[PBEsol+DMFT at 600 K with a fixed double counting] GaPdCo (Pnma), double counting: fixed, bands: pbesol, kelvin: 600: magnetic-ion contribution to the states at the poorer edge of the DMFT gap (0 if there is no gap or a wide band sets it) = 0.00 %
[r2SCAN with hybrid band edges] amorphous Pr0.6Ge0.4O1.7 on GaN (remark: a learned potential made the glass; 4f levels left out): valence band discontinuity (barrier for holes from GaN into Pr0.6Ge0.4O1.7) = 0.698 eV